{"formula": "trigonal LiBaGaF6", "sg": "P312, trigonal", "xc": "r²SCAN shifted to the HSE06 gap", "static refractive index n(0)": 1.44, "optical permittivity ε_opt": 2.07, "refractive index at a wavelength of 589 nm": 1.44, "optical birefringence (λ → ∞)": 0.010, "birefringence value (Δn) at λ = 589 nm": 0.010, "Abbe number Vd": 100}
{"formula": "orthorhombic Cu3NbSe2S2", "sg": "Cmm2, orthorhombic", "xc": "r²SCAN shifted to the HSE06 gap", "static refractive index n(0)": 2.63, "optical permittivity ε_opt": 6.90, "refractive index at a wavelength of 589 nm": 2.87, "optical birefringence (λ → ∞)": 0.058, "birefringence value (Δn) at λ = 589 nm": 0.079, "direct absorption edge (α = 1 μm⁻¹) [eV]": 2.94}
{"formula": "rhombohedral Na2ZrBr6", "sg": "R-3, rhombohedral", "xc": "r²SCAN+rVV10 shifted to the HSE06 gap", "static refractive index n(0)": 1.91, "optical permittivity ε_opt": 3.66, "refractive index at a wavelength of 589 nm": 1.99, "optical birefringence (λ → ∞)": 0.003, "birefringence value (Δn) at λ = 589 nm": 0.008, "Abbe number Vd": 16}
{"formula": "monoclinic RbCrGeSe3", "sg": "P2_1/m, monoclinic", "xc": "r²SCAN+rVV10 shifted to the HSE06 gap", "static refractive index n(0)": 2.95, "optical permittivity ε_opt": 8.70, "refractive index at a wavelength of 589 nm": 3.43, "optical birefringence (λ → ∞)": 0.790, "birefringence value (Δn) at λ = 589 nm": 1.338, "direct absorption edge (α = 1 μm⁻¹) [eV]": 1.41}
{"formula": "monoclinic C14H8CuN4S2", "sg": "C2/c, monoclinic", "xc": "r²SCAN+rVV10 shifted to the HSE06 gap", "static refractive index n(0)": 1.90, "optical permittivity ε_opt": 3.61, "refractive index at a wavelength of 589 nm": 1.96, "optical birefringence (λ → ∞)": 0.590, "birefringence value (Δn) at λ = 589 nm": 0.655, "Abbe number Vd": 19}
{"formula": "CsGaSe2-mC64", "xc": "r²SCAN+rVV10 shifted to the HSE06 gap", "static refractive index n(0)": 2.21, "optical permittivity ε_opt": 4.89, "refractive index at a wavelength of 589 nm": 2.32, "optical birefringence (λ → ∞)": 0.018, "birefringence value (Δn) at λ = 589 nm": 0.033, "Abbe number Vd": 14}
{"formula": "triclinic Tl2SiS3", "sg": "P-1, triclinic", "xc": "r²SCAN+rVV10 shifted to the HSE06 gap", "static refractive index n(0)": 2.55, "optical permittivity ε_opt": 6.50, "refractive index at a wavelength of 589 nm": 2.75, "optical birefringence (λ → ∞)": 0.156, "birefringence value (Δn) at λ = 589 nm": 0.206, "Abbe number Vd": 9.1}
{"formula": "ZnCoP2O7", "sg": "P21/c", "xc": "r²SCAN+U shifted to the HSE06 gap", "static refractive index n(0)": 1.70, "optical permittivity ε_opt": 2.89, "refractive index at a wavelength of 589 nm": 1.72, "optical birefringence (λ → ∞)": 0.036, "birefringence value (Δn) at λ = 589 nm": 0.038, "Abbe number Vd": 66}
{"formula": "cubic rubidium hexaiodotellurate(IV) (Rb2TeI6)", "sg": "Fm-3m, cubic", "xc": "r²SCAN+rVV10 shifted to the HSE06 gap", "static refractive index n(0)": 2.53, "optical permittivity ε_opt": 6.40, "refractive index at a wavelength of 589 nm": 3.63, "direct absorption edge (α = 1 μm⁻¹) [eV]": 2.10, "theoretical energy difference ΔE (absorption onset minus band gap) [eV]": 0.39, "direct absorption edge (α = 10 μm⁻¹) [eV]": 2.16}
{"formula": "orthorhombic Ba4TeSe2S", "sg": "Imma, orthorhombic", "xc": "r²SCAN+rVV10 shifted to the HSE06 gap", "static refractive index n(0)": 2.22, "optical permittivity ε_opt": 4.92, "refractive index at a wavelength of 589 nm": 2.37, "optical birefringence (λ → ∞)": 0.003, "birefringence value (Δn) at λ = 589 nm": 0.009, "direct absorption edge (α = 1 μm⁻¹) [eV]": 2.86}
{"formula": "CoSb2-type iridium dinitride", "xc": "r²SCAN shifted to the HSE06 gap", "static refractive index n(0)": 3.80, "optical permittivity ε_opt": 14.4, "refractive index at a wavelength of 589 nm": 4.92, "optical birefringence (λ → ∞)": 0.477, "birefringence value (Δn) at λ = 589 nm": 1.710, "direct absorption edge (α = 1 μm⁻¹) [eV]": 1.83}
{"formula": "C22H30NiS4", "sg": "P-1", "xc": "r²SCAN+rVV10 shifted to the HSE06 gap", "static refractive index n(0)": 1.79, "optical permittivity ε_opt": 3.20, "refractive index at a wavelength of 589 nm": 1.83, "optical birefringence (λ → ∞)": 0.148, "birefringence value (Δn) at λ = 589 nm": 0.162, "Abbe number Vd": 26}
{"formula": "Rb2NbNiS4", "sg": "Fddd", "xc": "r²SCAN+rVV10 shifted to the HSE06 gap", "static refractive index n(0)": 2.09, "optical permittivity ε_opt": 4.38, "refractive index at a wavelength of 589 nm": 2.19, "optical birefringence (λ → ∞)": 0.299, "birefringence value (Δn) at λ = 589 nm": 0.363, "direct absorption edge (α = 1 μm⁻¹) [eV]": 2.68}
{"formula": "TlIrCl6", "sg": "R-3m", "xc": "r²SCAN+rVV10 shifted to the HSE06 gap", "static refractive index n(0)": 2.16, "optical permittivity ε_opt": 4.65, "refractive index at a wavelength of 589 nm": 2.82, "optical birefringence (λ → ∞)": 0.707, "birefringence value (Δn) at λ = 589 nm": 1.914, "direct absorption edge (α = 1 μm⁻¹) [eV]": 2.09}
{"formula": "triclinic CuC2O2N2H10Cl2", "sg": "P-1, triclinic", "xc": "r²SCAN+rVV10 shifted to the HSE06 gap", "static refractive index n(0)": 1.70, "optical permittivity ε_opt": 2.89, "refractive index at a wavelength of 589 nm": 1.73, "optical birefringence (λ → ∞)": 0.148, "birefringence value (Δn) at λ = 589 nm": 0.176, "Abbe number Vd": 29}
{"formula": "monoclinic TeSe2", "sg": "P2, monoclinic", "xc": "r²SCAN+rVV10 shifted to the HSE06 gap", "static refractive index n(0)": 3.91, "optical permittivity ε_opt": 15.3, "refractive index at a wavelength of 589 nm": 4.67, "optical birefringence (λ → ∞)": 0.842, "birefringence value (Δn) at λ = 589 nm": 1.055, "direct absorption edge (α = 1 μm⁻¹) [eV]": 1.04}
{"formula": "rhombohedral Mg2In3CrS8", "sg": "R-3m, rhombohedral", "xc": "r²SCAN shifted to the HSE06 gap", "static refractive index n(0)": 2.43, "optical permittivity ε_opt": 5.89, "refractive index at a wavelength of 589 nm": 2.58, "optical birefringence (λ → ∞)": 0.046, "birefringence value (Δn) at λ = 589 nm": 0.060, "direct absorption edge (α = 1 μm⁻¹) [eV]": 2.91}
{"formula": "cubic Mg6HfS8", "sg": "Fm-3m, cubic", "xc": "r²SCAN shifted to the HSE06 gap", "static refractive index n(0)": 2.30, "optical permittivity ε_opt": 5.31, "refractive index at a wavelength of 589 nm": 2.41, "Abbe number Vd": 17, "direct absorption edge (α = 1 μm⁻¹) [eV]": 3.41, "theoretical energy difference ΔE (absorption onset minus band gap) [eV]": 0.03}
{"formula": "monoclinic Tl2CeAcSe4", "sg": "P2/m, monoclinic", "xc": "r²SCAN+rVV10 shifted to the HSE06 gap", "static refractive index n(0)": 2.44, "optical permittivity ε_opt": 5.96, "refractive index at a wavelength of 589 nm": 2.57, "optical birefringence (λ → ∞)": 0.002, "birefringence value (Δn) at λ = 589 nm": 0.007, "direct absorption edge (α = 1 μm⁻¹) [eV]": 3.55}
{"formula": "triclinic C2H8N4O4S2", "sg": "P-1, triclinic", "xc": "r²SCAN+rVV10 shifted to the HSE06 gap", "static refractive index n(0)": 1.72, "optical permittivity ε_opt": 2.96, "refractive index at a wavelength of 589 nm": 1.75, "optical birefringence (λ → ∞)": 0.294, "birefringence value (Δn) at λ = 589 nm": 0.331, "Abbe number Vd": 30}
{"formula": "Sn(AsO4)F", "sg": "Pnma", "xc": "r²SCAN shifted to the HSE06 gap", "static refractive index n(0)": 1.70, "optical permittivity ε_opt": 2.88, "refractive index at a wavelength of 589 nm": 1.72, "optical birefringence (λ → ∞)": 0.046, "birefringence value (Δn) at λ = 589 nm": 0.051, "Abbe number Vd": 44}
{"formula": "orthorhombic Mg3HgO4", "sg": "Cmmm, orthorhombic", "xc": "r²SCAN shifted to the HSE06 gap", "static refractive index n(0)": 1.99, "optical permittivity ε_opt": 3.94, "refractive index at a wavelength of 589 nm": 2.05, "optical birefringence (λ → ∞)": 0.076, "birefringence value (Δn) at λ = 589 nm": 0.100, "direct absorption edge (α = 1 μm⁻¹) [eV]": 3.07}
{"formula": "rhombohedral Na3La3PaS8", "sg": "R-3m, rhombohedral", "xc": "r²SCAN+rVV10 shifted to the HSE06 gap", "static refractive index n(0)": 2.18, "optical permittivity ε_opt": 4.75, "refractive index at a wavelength of 589 nm": 2.24, "optical birefringence (λ → ∞)": 0.167, "birefringence value (Δn) at λ = 589 nm": 0.192, "direct absorption edge (α = 1 μm⁻¹) [eV]": 1.87}
{"formula": "monoclinic NaPbTaO5", "sg": "C2/c, monoclinic", "xc": "r²SCAN shifted to the HSE06 gap", "static refractive index n(0)": 2.10, "optical permittivity ε_opt": 4.42, "refractive index at a wavelength of 589 nm": 2.23, "optical birefringence (λ → ∞)": 0.099, "birefringence value (Δn) at λ = 589 nm": 0.142, "direct absorption edge (α = 1 μm⁻¹) [eV]": 2.93}
{"formula": "monoclinic MgMnBr4", "sg": "P2/m, monoclinic", "xc": "r²SCAN+U+rVV10 shifted to the HSE06 gap", "static refractive index n(0)": 1.89, "optical permittivity ε_opt": 3.57, "refractive index at a wavelength of 589 nm": 1.93, "optical birefringence (λ → ∞)": 0.036, "birefringence value (Δn) at λ = 589 nm": 0.040, "Abbe number Vd": 34}
{"formula": "cubic Rb2InWF6", "sg": "Fm-3m, cubic", "xc": "r²SCAN+U shifted to the HSE06 gap", "static refractive index n(0)": 1.72, "optical permittivity ε_opt": 2.95, "refractive index at a wavelength of 589 nm": 1.80, "Abbe number Vd": 11, "direct absorption edge (α = 1 μm⁻¹) [eV]": 3.20, "theoretical energy difference ΔE (absorption onset minus band gap) [eV]": 0.06}
{"formula": "monoclinic NaAg5F6", "sg": "C2/m, monoclinic", "xc": "r²SCAN shifted to the HSE06 gap", "static refractive index n(0)": 1.85, "optical permittivity ε_opt": 3.43, "refractive index at a wavelength of 589 nm": 1.92, "optical birefringence (λ → ∞)": 0.023, "birefringence value (Δn) at λ = 589 nm": 0.020, "direct absorption edge (α = 1 μm⁻¹) [eV]": 2.82}
{"formula": "monoclinic BaPb2F6", "sg": "C2/m, monoclinic", "xc": "r²SCAN shifted to the HSE06 gap", "static refractive index n(0)": 1.61, "optical permittivity ε_opt": 2.59, "refractive index at a wavelength of 589 nm": 1.63, "optical birefringence (λ → ∞)": 0.023, "birefringence value (Δn) at λ = 589 nm": 0.024, "Abbe number Vd": 36}
{"formula": "trigonal SrIrIO6", "sg": "P312, trigonal", "xc": "r²SCAN shifted to the HSE06 gap+SOC", "static refractive index n(0)": 2.31, "optical permittivity ε_opt": 5.33, "refractive index at a wavelength of 589 nm": 2.93, "optical birefringence (λ → ∞)": 0.542, "birefringence value (Δn) at λ = 589 nm": 1.313, "direct absorption edge (α = 1 μm⁻¹) [eV]": 2.19}
{"formula": "rhombohedral TlSrSeCl", "sg": "R3m, rhombohedral", "xc": "r²SCAN+rVV10 shifted to the HSE06 gap", "static refractive index n(0)": 2.20, "optical permittivity ε_opt": 4.84, "refractive index at a wavelength of 589 nm": 2.33, "optical birefringence (λ → ∞)": 0.009, "birefringence value (Δn) at λ = 589 nm": 0.017, "Abbe number Vd": 12}
{"formula": "orthorhombic Cs4U2V2O13", "sg": "Pmmn, orthorhombic", "xc": "r²SCAN shifted to the HSE06 gap+SOC", "static refractive index n(0)": 1.86, "optical permittivity ε_opt": 3.45, "refractive index at a wavelength of 589 nm": 1.90, "optical birefringence (λ → ∞)": 0.046, "birefringence value (Δn) at λ = 589 nm": 0.056, "Abbe number Vd": 27}
{"formula": "triclinic C23H18Ag2N12", "sg": "P1, triclinic", "xc": "r²SCAN+rVV10 shifted to the HSE06 gap", "static refractive index n(0)": 1.75, "optical permittivity ε_opt": 3.06, "refractive index at a wavelength of 589 nm": 1.79, "optical birefringence (λ → ∞)": 0.283, "birefringence value (Δn) at λ = 589 nm": 0.315, "Abbe number Vd": 23}